Calculated properties

TiSnO4 (I41md), Cl on O's site, site 8b at 0 0.2 0.24, in the growth that favours it most by r2SCAN with HSE06 band edges (remark: further charges may be stable) => formation energy in the 0 charge state with the Fermi level at the valence band maximum 2.72 eV
Sr$_{2}$CaP$_{2}$ (Ibam, #72), P-site vacancy, in the growth that favours it most by r2SCAN+rVV10 with HSE06 band edges => formation energy in the +3 charge state with the Fermi level at the valence band maximum -0.66 eV, formation energy in the +2 charge state with the Fermi level at the valence band maximum -0.87 eV, formation energy in the +1 charge state with the Fermi level at the valence band maximum -0.12 eV, formation energy in the 0 charge state with the Fermi level at the valence band maximum 1.43 eV, formation energy in the -1 charge state with the Fermi level at the valence band maximum 3.93 eV
Al$_{4}$GeO$_{8}$ (C2/m, #12), native O interstitial, in the growth that favours it most by r2SCAN with HSE06 band edges => formation energy in the +1 charge state with the Fermi level at the valence band maximum 2.15 eV, formation energy in the 0 charge state with the Fermi level at the valence band maximum 3.48 eV, formation energy in the -1 charge state with the Fermi level at the valence band maximum 5.96 eV, formation energy in the -2 charge state with the Fermi level at the valence band maximum 9.04 eV
HgCd$_{3}$S$_{4}$ (P$\bar{4}$3m, #215), Li on the Cd site, in the growth that favours it most by r2SCAN+rVV10 with HSE06 band edges => formation energy in the +1 charge state with the Fermi level at the valence band maximum 0.62 eV, formation energy in the -1 charge state with the Fermi level at the valence band maximum 1.29 eV
RbSbS$_{2}$ (P$\bar{1}$, #2), Ba on the Rb site, site 2i at 0.17 0.44 0.35, in the growth that favours it most by r2SCAN+rVV10 with HSE06 band edges => formation energy in the +1 charge state with the Fermi level at the valence band maximum -1.16 eV
Ag$_{2}$BeSnSe$_{4}$ (I$\bar{4}$, #82), Sb on the Sn site, in the growth that favours it most by r2SCAN+rVV10 with HSE06 band edges => formation energy in the +1 charge state with the Fermi level at the valence band maximum 0.04 eV, formation energy in the 0 charge state with the Fermi level at the valence band maximum 0.85 eV, formation energy in the -1 charge state with the Fermi level at the valence band maximum 2.11 eV
YAgTe$_{2}$ (P$\bar{4}$2$_{1}$m, #113), native Te interstitial, in the growth that favours it most by r2SCAN+rVV10 with HSE06 band edges => formation energy in the +4 charge state with the Fermi level at the valence band maximum 2.44 eV, formation energy in the +3 charge state with the Fermi level at the valence band maximum 1.89 eV, formation energy in the +2 charge state with the Fermi level at the valence band maximum 1.54 eV, formation energy in the 0 charge state with the Fermi level at the valence band maximum 1.47 eV, formation energy in the -1 charge state with the Fermi level at the valence band maximum 2.60 eV, formation energy in the -2 charge state with the Fermi level at the valence band maximum 4.02 eV
Ga$_{3}$AlO$_{6}$ (P$\bar{1}$, #2), Al-on-Ga antisite, site 2i at 0.11 0.18 0.7, in the growth that favours it most by r2SCAN with HSE06 band edges => formation energy in the 0 charge state with the Fermi level at the valence band maximum -0.01 eV